Calculated properties

MgV2Cl6 in C2/m, no. 12, ultrathin sheet, 2 monolayers by rVV10 (remark: not the ground state) → cleaving energy 0.28 J m-2
4H-PbI2 in P63mc, sheet, 4 layers by r2SCAN+D3(BJ) → cleaving energy 0.17 J m-2
cadmium(II) iodide in P-3m1, no. 164, ultrathin sheet, 2 monolayers by r2SCAN+D3(BJ) → cleaving energy 0.20 J m-2
1T-chromium ditelluride in P-3m1, no. 164, ultrathin sheet, 1 monolayer by DFT-LDA → cleaving energy 0.43 J m-2
ordered GeS0.5Se0.5 in Pmc2_1, no. 26, ultrathin sheet, 3 monolayers by rev-vdW-DF2 → cleaving energy 0.51 J m-2
Hf2NbSnS8 in P2/m, no. 10, ultrathin sheet, 2 monolayers by r2SCAN+D3(BJ) → cleaving energy 0.36 J m-2
Sb6STe8 in Cm, no. 8, ultrathin sheet, 1 monolayer by HSE06+D3 → cleaving energy 0.25 J m-2
CoC4N2H8O4 in C2/m, no. 12, ultrathin sheet, 1 monolayer by HSE06+D3 → cleaving energy 0.49 J m-2
HfPt4S4Se6 in C2/m, no. 12, ultrathin sheet, 1 monolayer by rVV10 → cleaving energy 0.45 J m-2
BiSF in P3m1, sheet, 2 layers by r2SCAN+D3(BJ) → cleaving energy 0.52 J m-2
PbZnTe2 in P3m1, no. 156, ultrathin sheet, 2 monolayers by PET-OMAD-S+D3(BJ) (machine-learned potential) → cleaving energy 0.55 J m-2
orthorhombic silicon diarsenide, ultrathin sheet, 1 monolayer by rVV10 → cleaving energy 0.41 J m-2
SnZnS2 in Cm, no. 8, ultrathin sheet, 2 monolayers by rVV10 → cleaving energy 0.50 J m-2
VSnSe4 in C2/m, no. 12, ultrathin sheet, 1 monolayer by r2SCAN+D3(BJ) → cleaving energy 0.37 J m-2